Simulation summary

When tetragonal Ag5Au4Zn4 in I4/m, no. 87 is calculated with r²SCAN, the unscreened plasma energy of the conduction electrons is 7.15 eV, the LSPR quality factor −ε′/ε″ (λ = 633 nm) is 2.3, the α_s (opaque sample) is 17 %, the visible transmittance T_vis at a film thickness of 10 nm is 38 %, the hyperbolic bandwidth is 0.00 eV and the average interband ε₂ between 800 and 2500 nm is 43.
When rhombohedral TlEuS2 in R-3m, no. 166 is calculated with r²SCAN+rVV10, the unscreened plasma energy of the conduction electrons is 1.14 eV, the minimum unscreened ħω_p over polarizations is 0.62 eV, the position of the lowest plasmon resonance is 1.22 eV, the energy width of the transparent range above the plasmon is 0.00 eV, the α_s (opaque sample) is 74 % and the visible transmittance T_vis at a film thickness of 10 nm is 85 %.
We ran r²SCAN on orthorhombic Ba3Ag4Sn4 in Immm, no. 71 and found that its unscreened plasma energy of the conduction electrons is 3.33 eV, its minimum unscreened ħω_p over polarizations is 2.83 eV, its position of the lowest plasmon resonance is 10.21 eV, its LSPR quality factor −ε′/ε″ (λ = 633 nm) is 0.12, its α_s (opaque sample) is 51 % and its visible transmittance T_vis at a film thickness of 10 nm is 44 %.
When hexagonal CoS is calculated with r²SCAN, the unscreened plasma energy of the conduction electrons is 2.68 eV, the position of the lowest plasmon resonance is 22.75 eV, the α_s (opaque sample) is 47 %, the visible transmittance T_vis at a film thickness of 10 nm is 29 % and the average interband ε₂ between 800 and 2500 nm is 35.
When MgPd2In4 in R-3m is calculated with r²SCAN, the unscreened plasma energy of the conduction electrons is 6.61 eV, the minimum unscreened ħω_p over polarizations is 4.89 eV, the position of the lowest plasmon resonance is 11.43 eV, the LSPR quality factor −ε′/ε″ (λ = 633 nm) is 1.7, the α_s (opaque sample) is 22 % and the visible transmittance T_vis at a film thickness of 10 nm is 34 %.
When cubic MgTiNiRh in F-43m, no. 216 is calculated with r²SCAN, the unscreened plasma energy of the conduction electrons is 4.39 eV, the position of the lowest plasmon resonance is 9.96 eV, the α_s (opaque sample) is 44 %, the visible transmittance T_vis at a film thickness of 10 nm is 25 % and the average interband ε₂ between 800 and 2500 nm is 32.
We ran r²SCAN on tetragonal HfPd9Al2 in P4/mmm, no. 123 and found that its unscreened plasma energy of the conduction electrons is 3.81 eV, its minimum unscreened ħω_p over polarizations is 3.16 eV, its α_s (opaque sample) is 41 %, its visible transmittance T_vis at a film thickness of 10 nm is 13 %, its hyperbolic bandwidth is 0.00 eV and its average interband ε₂ between 800 and 2500 nm is 33.
When tetragonal BaPd2InSb in P4/nmm, no. 129 is calculated with r²SCAN+rVV10, the unscreened plasma energy of the conduction electrons is 4.04 eV, the minimum unscreened ħω_p over polarizations is 1.74 eV, the position of the lowest plasmon resonance is 10.21 eV, the LSPR quality factor −ε′/ε″ (λ = 633 nm) is 0.67, the α_s (opaque sample) is 38 % and the visible transmittance T_vis at a film thickness of 10 nm is 40 %.
When tetragonal Hf2NbGa in P4/mmm, no. 123 is calculated with r²SCAN, the unscreened plasma energy of the conduction electrons is 4.82 eV, the minimum unscreened ħω_p over polarizations is 3.18 eV, the position of the lowest plasmon resonance is 18.05 eV, the α_s (opaque sample) is 43 %, the visible transmittance T_vis at a film thickness of 10 nm is 25 % and the hyperbolic bandwidth is 0.00 eV.
We ran r²SCAN on tetragonal Sc2TiInC in P4/mmm, no. 123 and found that its unscreened plasma energy of the conduction electrons is 2.43 eV, its position of the lowest plasmon resonance is 7.88 eV, its α_s (opaque sample) is 53 %, its visible transmittance T_vis at a film thickness of 10 nm is 19 % and its average interband ε₂ between 800 and 2500 nm is 11.
We ran r²SCAN on orthorhombic Ba2Au3Ge in Pmm2, no. 25 and found that its unscreened plasma energy of the conduction electrons is 3.22 eV, its minimum unscreened ħω_p over polarizations is 2.83 eV, its position of the lowest plasmon resonance is 3.21 eV, its energy width of the transparent range above the plasmon is 0.00 eV, its LSPR quality factor −ε′/ε″ (λ = 633 nm) is 0.32 and its α_s (opaque sample) is 51 %.
We ran r²SCAN on rhombohedral LaMgPt4Al2 in R-3m, no. 166 and found that its unscreened plasma energy of the conduction electrons is 4.84 eV, its minimum unscreened ħω_p over polarizations is 3.65 eV, its position of the lowest plasmon resonance is 15.25 eV, its LSPR quality factor −ε′/ε″ (λ = 633 nm) is 0.64, its α_s (opaque sample) is 33 % and its visible transmittance T_vis at a film thickness of 10 nm is 27 %.
We ran r²SCAN on tetragonal AgAuZn5 in P4/mmm, no. 123 and found that its unscreened plasma energy of the conduction electrons is 8.46 eV, its minimum unscreened ħω_p over polarizations is 8.12 eV, its position of the lowest plasmon resonance is 10.89 eV, its LSPR quality factor −ε′/ε″ (λ = 633 nm) is 1.3, its α_s (opaque sample) is 17 % and its visible transmittance T_vis at a film thickness of 10 nm is 20 %.
When orthorhombic Cu2PtSn in Pmmn, no. 59 is calculated with r²SCAN, the unscreened plasma energy of the conduction electrons is 6.97 eV, the minimum unscreened ħω_p over polarizations is 6.21 eV, the position of the lowest plasmon resonance is 15.60 eV, the LSPR quality factor −ε′/ε″ (λ = 633 nm) is 0.44, the α_s (opaque sample) is 32 % and the visible transmittance T_vis at a film thickness of 10 nm is 35 %.
We ran r²SCAN on Mg4Pd5Au4 in I4/m and found that its unscreened plasma energy of the conduction electrons is 5.29 eV, its minimum unscreened ħω_p over polarizations is 5.13 eV, its LSPR quality factor −ε′/ε″ (λ = 633 nm) is 0.70, its α_s (opaque sample) is 32 %, its visible transmittance T_vis at a film thickness of 10 nm is 31 % and its hyperbolic bandwidth is 0.00 eV.
When BiScS2 in P3m1 is calculated with r²SCAN+rVV10, the unscreened plasma energy of the conduction electrons is 4.28 eV, the minimum unscreened ħω_p over polarizations is 0.35 eV, the position of the lowest plasmon resonance is 7.46 eV, the interband transition threshold is 1.21 eV, the α_s (opaque sample) is 56 % and the visible transmittance T_vis at a film thickness of 10 nm is 44 %.
When Mg2Hf4CN in P-3m1 is calculated with r²SCAN, the unscreened plasma energy of the conduction electrons is 3.86 eV, the minimum unscreened ħω_p over polarizations is 2.11 eV, the position of the lowest plasmon resonance is 14.73 eV, the LSPR quality factor −ε′/ε″ (λ = 633 nm) is 0.19, the α_s (opaque sample) is 47 % and the visible transmittance T_vis at a film thickness of 10 nm is 34 %.
When hexagonal Ni3Ge in P63/mmc, no. 194 is calculated with r²SCAN, the unscreened plasma energy of the conduction electrons is 4.17 eV, the minimum unscreened ħω_p over polarizations is 3.23 eV, the position of the lowest plasmon resonance is 18.59 eV, the LSPR quality factor −ε′/ε″ (λ = 633 nm) is 0.32, the α_s (opaque sample) is 38 % and the visible transmittance T_vis at a film thickness of 10 nm is 25 %.
We ran r²SCAN on tetragonal Sr2CaAu4Al3 in P-4m2, no. 115 and found that its unscreened plasma energy of the conduction electrons is 4.10 eV, its minimum unscreened ħω_p over polarizations is 2.91 eV, its position of the lowest plasmon resonance is 9.13 eV, its LSPR quality factor −ε′/ε″ (λ = 633 nm) is 1.0, its α_s (opaque sample) is 31 % and its visible transmittance T_vis at a film thickness of 10 nm is 34 %.
We ran r²SCAN on tetragonal La2Pd4SnGe3 in P-4m2, no. 115 and found that its unscreened plasma energy of the conduction electrons is 4.66 eV, its minimum unscreened ħω_p over polarizations is 3.44 eV, its position of the lowest plasmon resonance is 12.72 eV, its LSPR quality factor −ε′/ε″ (λ = 633 nm) is 0.31, its α_s (opaque sample) is 41 % and its visible transmittance T_vis at a film thickness of 10 nm is 38 %.
We ran r²SCAN on CaLaRhGa in Amm2 and found that its unscreened plasma energy of the conduction electrons is 3.23 eV, its minimum unscreened ħω_p over polarizations is 2.59 eV, its position of the lowest plasmon resonance is 12.29 eV, its LSPR quality factor −ε′/ε″ (λ = 633 nm) is 0.11, its α_s (opaque sample) is 41 % and its visible transmittance T_vis at a film thickness of 10 nm is 26 %.
We ran r²SCAN on orthorhombic IrPdB in Fdd2, no. 43 and found that its unscreened plasma energy of the conduction electrons is 3.34 eV, its minimum unscreened ħω_p over polarizations is 2.73 eV, its LSPR quality factor −ε′/ε″ (λ = 633 nm) is 0.03, its α_s (opaque sample) is 42 %, its visible transmittance T_vis at a film thickness of 10 nm is 26 % and its hyperbolic bandwidth is 0.00 eV.
We ran r²SCAN on orthorhombic LaCuAl2 in Cmcm, no. 63 and found that its unscreened plasma energy of the conduction electrons is 4.34 eV, its minimum unscreened ħω_p over polarizations is 3.05 eV, its position of the lowest plasmon resonance is 12.88 eV, its LSPR quality factor −ε′/ε″ (λ = 633 nm) is 0.01, its α_s (opaque sample) is 43 % and its visible transmittance T_vis at a film thickness of 10 nm is 28 %.
When cubic LaYRhPd in F-43m, no. 216 is calculated with r²SCAN, the unscreened plasma energy of the conduction electrons is 5.23 eV, the position of the lowest plasmon resonance is 10.14 eV, the LSPR quality factor −ε′/ε″ (λ = 633 nm) is 0.03, the α_s (opaque sample) is 44 %, the visible transmittance T_vis at a film thickness of 10 nm is 31 % and the average interband ε₂ between 800 and 2500 nm is 21.